{"formula": "Cu6TaNbSe8", "sg": "F-43m", "xc": "r²SCAN", "occupied Se 4p band centre relative to the VBM [eV]": -3.26}
{"formula": "orthorhombic LaAuTe2", "sg": "Pbcm", "xc": "r2SCAN+rVV10", "occupied Te 5s band centre relative to the VBM [eV]": -10.90, "Te 5p orbital occupancy per atom": 4.4, "occupied Te 5p band centre relative to the VBM [eV]": -2.36}
{"formula": "KEuBr3", "sg": "Cmcm", "xc": "r2SCAN+rVV10", "occupied Br 4p band centre relative to the VBM [eV]": -4.59}
{"formula": "Ba4CeS6", "sg": "R-3c", "xc": "r2SCAN+rVV10", "occupied S 3p band centre relative to the VBM [eV]": -1.15}
{"formula": "trigonal CaPbHgCl6", "sg": "P-31c", "xc": "r2SCAN+rVV10", "occupied Cl 3p band centre relative to the VBM [eV]": -1.83}
{"formula": "trigonal KPbRhBr6", "sg": "P-31c", "xc": "r2SCAN+rVV10", "occupied Rh 4d band centre relative to the VBM [eV]": -2.13, "Br 4p orbital occupancy per atom": 5.4, "occupied Br 4p band centre relative to the VBM [eV]": -2.19}
{"formula": "USCl3", "sg": "Imma", "xc": "r2SCAN+rVV10", "occupied Cl 3p band centre relative to the VBM [eV]": -2.58}